DFT results

formula & symmetry & system & functional & volume per atom [Å^3/atom] \\
\hline
BeZnTe2 & R3m & +1.2% biaxial strain in the (0001) plane & PBEsol+D3(BJ) & 24.4 \\
RuZrK2O6 & Fm-3m, No. 225 & - & MACE-MPA-0 (machine-learned potential) & 13.4 \\